First-principles data

[PBEsol] Ti4TaSi5 in P4/mmm: conventional cell volume (10 atoms) = 143.5 Å³
[r2SCAN+U] K2FeF5 in Pnma: cell volume V = 477.8 Å³, number of formula units Z = 4, volume per atom = 14.93 Å³
[r2SCAN] yttrium silver gallium sulfide YAg₂GaS₄ in P1: conventional cell volume (16 atoms) = 359.5 Å³
[TM] lanthanum copper oxide LaCuO₂ in P6₃/mmc: volume of the conventional unit cell (8 atoms) = 144.1 Å³
[r2SCAN+D3(BJ)+SOC] BeZnCd2S2Se2 in Pm: unit cell volume (8 atoms) = 176.0 Å³
[r2SCAN] rubidium lead bismuth fluoride RbPbBiF₆ in I4mm: unit cell volume = 318.1 Å³, number of atoms in the cell = 18
[r2SCAN+D3(BJ)] intermetallic AgCuAl in P6̄m2: cell volume V = 42.81 Å³, number of formula units Z = 1
[MACE-MPA-0 (machine-learned potential)] ZnHg₃SeTe₃ in Cm: unit cell volume = 537.6 Å³, number of atoms in the cell = 16, volume per atom = 33.60 Å³